At the r²SCAN+rVV10 level, rock-salt ThSe(100) deposited on zircon-type HfSiO₄(110) shows a smallest cross-interface atomic separation of 2.34 Å and a potential step due to the interface dipole of -1.16 eV.
At the r²SCAN+rVV10 level, hexagonal Ru(0001) deposited on cubic Rb₂PtCl₆(111) shows a smallest cross-interface atomic separation of 2.46 Å and a potential step due to the interface dipole of -0.289 eV.
At the r²SCAN+rVV10 level, hexagonal Tb(0001) deposited on trigonal CuScS₂(112̄0) shows a smallest cross-interface atomic separation of 2.64 Å and a potential step due to the interface dipole of -0.63 eV.
At the r²SCAN+rVV10 level, cubic ZrB₁₂(100) deposited on tetragonal NbAs(001) shows a smallest cross-interface atomic separation of 2.11 Å.
According to r²SCAN+rVV10, hexagonal WN(0001) deposited on β-ZrMo₂O₈(201̄) has a smallest cross-interface atomic separation of 1.90 Å and a potential step due to the interface dipole of 0.0436 eV.
At the r²SCAN+rVV10 level, orthorhombic TiSi(110) deposited on monoclinic Ga₄GeO₈(001) shows a smallest cross-interface atomic separation of 1.69 Å and a potential step due to the interface dipole of -1.24 eV.
According to r²SCAN+rVV10, tetragonal Ta₅Si₃(101) deposited on cubic Rb₂Se(111) has a smallest cross-interface atomic separation of 2.61 Å and a potential step due to the interface dipole of 2.96 eV.
According to r²SCAN+rVV10, tetragonal Hf₃Ge₂(111) deposited on half-Heusler YPtSb(110) has a smallest cross-interface atomic separation of 2.51 Å and a potential step due to the interface dipole of 0.251 eV.
According to r²SCAN+rVV10, hexagonal NiAs(101̄0) deposited on cubic GaSb(110) has a smallest cross-interface atomic separation of 2.51 Å and a potential step due to the interface dipole of 0.57 eV.
According to r²SCAN+rVV10, bcc W(100) deposited on rhombohedral Ba₃Nb₂O₈(011̄2) has a smallest cross-interface atomic separation of 1.95 Å and a potential step due to the interface dipole of 1.90 eV.
According to r²SCAN+rVV10, Pna21 MgGeN2(010) on P3121 GeO2(10-10) has a smallest cross-interface atomic separation of 1.77 Å and a potential step due to the interface dipole of -1.53 eV.
At the r²SCAN+rVV10 level, F-43m VFeSb(110) on Fd-3m Ge(100), fit 3 shows a smallest cross-interface atomic separation of 2.25 Å and a potential step due to the interface dipole of -0.571 eV.
At the r²SCAN+rVV10 level, cubic ScAl₃(100) deposited on orthorhombic Mg₂SiO₄(101) shows a smallest cross-interface atomic separation of 2.13 Å and a potential step due to the interface dipole of 2.04 eV.
According to r²SCAN+rVV10, hexagonal TaB₂(101̄1) deposited on orthorhombic In₄Te₃(010) has a smallest cross-interface atomic separation of 2.44 Å and a potential step due to the interface dipole of -0.01 eV.
At the r²SCAN+rVV10 level, trigonal SiO₂(011̄1) deposited on cubic RbAu(110) shows a smallest cross-interface atomic separation of 2.32 Å.
According to r²SCAN+rVV10, cubic Si(100) deposited on emplectite BiCuS₂(001) has a smallest cross-interface atomic separation of 2.29 Å and a potential step due to the interface dipole of -0.31 eV.
At the r²SCAN+rVV10 level, orthorhombic CrB(010) deposited on δ-ZnCl₂(010) shows a smallest cross-interface atomic separation of 2.17 Å and a potential step due to the interface dipole of -1.30 eV.
At the r²SCAN+rVV10 level, F-43m BeSe(100) on P-43m Cu3VSe4(100) shows a smallest cross-interface atomic separation of 2.30 Å.
According to r²SCAN+rVV10, Pm-3m RuAl(100) on C2/m Ga4GeO8(20-1) has a smallest cross-interface atomic separation of 2.09 Å and a potential step due to the interface dipole of -2.61 eV.
According to r²SCAN+rVV10, Pm-3m NbRh3(110) on P63mc AlN(11-20) has a smallest cross-interface atomic separation of 2.06 Å.
According to r²SCAN+rVV10, Fm-3m HoAs(100) on C2/c Y2SiO5(10-1) has a smallest cross-interface atomic separation of 2.21 Å and a potential step due to the interface dipole of 1.06 eV.
At the r²SCAN+rVV10 level, hexagonal C(0001) deposited on orthorhombic Sr₂Si(001) shows a smallest cross-interface atomic separation of 2.96 Å and a potential step due to the interface dipole of 1.60 eV.
According to r²SCAN+rVV10, P-43m Cu3VS4(100) on P63mc ZnO(11-20) has a smallest cross-interface atomic separation of 1.88 Å.
At the r²SCAN+rVV10 level, Fm-3m Pt(110) on Pm-3m TlCl(110), fit 2 shows a smallest cross-interface atomic separation of 2.37 Å and a potential step due to the interface dipole of 1.02 eV.